DFT results

Crystal & Symmetry & System & Method & Remark & Result \\
\hline
Cs4 Pd1 & Im-3m & - & r²SCAN+rVV10 & - & a-axis plasma frequency 1.17 eV; plasma frequency ω$_p$ along b 1.17 eV; unscreened plasma frequency along c 1.17 eV; highest Drude plasma frequency along any direction 1.17 eV \\
Nb$_3$Pt (111) (Pm-3n) on top of aluminum niobate (001) (C2/m) & - & - & r²SCAN+rVV10 & this method failed a lab check: work of separation & work of separation (WoS) 1.46 J/m2 \\
S3 Ti1 V1 & R-3 & - & r2SCAN & - & energy above the hull (EAH) 39 meV/atom; atomization energy per atom 5.07 eV/atom; mass density 3.66 g/cm3 \\
Ag1 Ga1 Zn4 & C2/m & - & r2SCAN & - & Ga 4p electron count per atom (filled states) 3.4; Ga 4p-band center vs. E$_F$ (occupied states) -3.89 eV \\
Re4 Sb2 Se11 & P1 & - & HSE06 & - & computed E$_g$ (direct) 1.27 eV; computed electronic band gap E$_g$ with SOC included 1.12 eV \\
NbPtCuZn & F-43m & - & r2SCAN & - & N_4d(E$_F$) of Nb in states/(eV·Nb atom) 0.52; N_5d(E$_F$) of Pt in states/(eV·Pt atom) 0.079; N_3d(E$_F$) of Cu in states/(eV·Cu atom) 0.13; N_3d(E$_F$) of Zn in states/(eV·Zn atom) 0.003 \\
HZO & Pc & pair made of a La substitutional on Hf and an Y substitutional on Zr, ordered alloy & r2SCAN & - & metastable (1-/0) level relative to the valence band maximum 0.28 eV; metastable (2-/1-) level relative to the valence band maximum 0.24 eV \\
Cu2 K1 S4 Ta1 & Ama2 & - & r2SCAN & - & computed E$_g$ (direct) 2.26 eV; computed electronic band gap E$_g$ with SOC included 2.20 eV \\